Computed values

[r2SCAN] La3Ni26 (space group P-3m1), (10-11) surface: surface energy γ = 1.8 J/m^2
[r2SCAN] δ-MoN (space group P63mc) (remark: In frozen waves, with the same functional and other k-points, the mode nearest to the one at 33i cm⁻¹ lies at 21, so that frequency is doubtful): percentage change in lattice constant a for a volume change of 1% = 0.40, % change in c per 1% change in cell volume = 0.21
[AM05] Zn2Sn2AsBiSb2 (space group C2) (remark: doubtful: it includes the strain energy of another functional's geometry): formation energy per atom = 0.0 eV atom⁻¹
[r2SCAN+U] PbCo2(HPO3)3 (space group Cm): zz component of the Pb electric-field-gradient tensor in its principal axis system = -7.43 ×10²¹ V/m², lead electric field gradient (EFG) asymmetry parameter = 0.07